DFT results

## Ca₂SrO₃ (space group P3̄m1)
r²SCAN results
conventional cell volume (6 atoms): 89.22 Å³

## Rb2LiTlI4 (space group P2/m)
HSE06 results
conventional cell volume (Z = 1): 349.9 Å³
volume per atom: 43.74 Å³

## Ba2Ca4Co6I3 (space group P-6m2)
r²SCAN results
conventional cell volume (15 atoms): 389.7 Å³

## W₂VGe₃Si₃ (space group I4mm)
PBEsol results
conventional cell volume (18 atoms): 249.5 Å³

## Ba₂S₅O (space group C2)
PBEsol results
remark: doubtful: it relaxed to a cell whose proportions differ from the given one's by over 8%
conventional cell volume (16 atoms): 422.3 Å³

## ULi₂S₃ (space group C2/m)
r²SCAN results
conventional cell volume: 482.9 Å³
number of formula units Z: 4

## Ca₂LiPSe (space group P4/mmm)
PET-OMat-S (machine-learned potential) results
conventional cell volume (5 atoms): 132.2 Å³

## SrAl2Si2 (space group P-3m1)
PW91 results
conventional cell volume (Z = 1): 114.4 Å³